DFT results

We ran r2SCAN on Sn3Sb2Te3 [Amm2] and found that its unit cell volume (Z = 2) is 513.6 Å³.
We ran r2SCAN+SOC on AgPt₅ [C2/m] and found that its unit cell volume is 186.3 Å³ and its number of formula units Z is 2.